PBE predicts that SrIr4B4 [#86] has a unit cell volume of 237.6 Å³ and a number of atoms in the cell of 18.
r²SCAN predicts that Ti2MoNi [#225] has a unit cell volume of 229.9 Å³, a number of atoms in the cell of 16 and a volume per atom of 14.37 Å³.
HSE06 predicts that ScAlGe [#63] has a unit-cell volume of 215.1 Å³ and a number of atoms in the cell of 12.
HSE06 predicts that Pt16ZrBi [#12] has a volume of the unit cell (36 atoms) of 569.2 Å³.
LDA gives Ag3Cu2NiSn2 [#160] a unit cell volume (hexagonal axes, 24 atoms) of 371.6 Å³.
PBE predicts that AlGa3As3P [#160] has a unit cell volume (hexagonal axes) of 556.4 Å³, a number of atoms in the cell of 24 and a volume per atom of 23.19 Å³.
r²SCAN gives Li2CdO2 [#164] a cell volume V (5 atoms) of 50.50 Å³.
r²SCAN gives HfAl2Si [#139] a volume of the conventional unit cell (Z = 2) of 129.8 Å³ and a volume per atom of 16.23 Å³.
r²SCAN predicts that GeSiC2 [#186] has a conventional cell volume of 89.51 Å³ and a number of formula units Z of 2.
r²SCAN predicts that rock-salt GaN [#225] has a volume of the unit cell of 75.06 Å³, a number of formula units Z of 4 and a volume per atom of 9.383 Å³.
r²SCAN+D4 gives La12H(NH)(NH2)3As10 [#1] a unit cell volume (34 atoms) of 736.8 Å³ and a volume per atom of 21.67 Å³.
PBEsol predicts that ThAsTe [#129] has a volume of the conventional unit cell (6 atoms) of 158.5 Å³ and a volume per atom of 26.42 Å³.
HSE06 predicts that SrCdW2O8 [#82] has a volume of the unit cell (Z = 2) of 330.3 Å³ and a volume per atom of 13.76 Å³.
r²SCAN predicts that La8Ti7SnRuSb7O48 [P312] has a unit-cell volume (72 atoms) of 985.0 Å³.
r²SCAN gives InTaS2 [#187] a unit cell volume of 83.68 Å³, a number of atoms in the cell of 4 and a volume per atom of 20.92 Å³.
r²SCAN gives CrAlF6 [#148] a volume of the unit cell (hexagonal axes, 24 atoms) of 268.8 Å³ and a volume per atom of 11.20 Å³.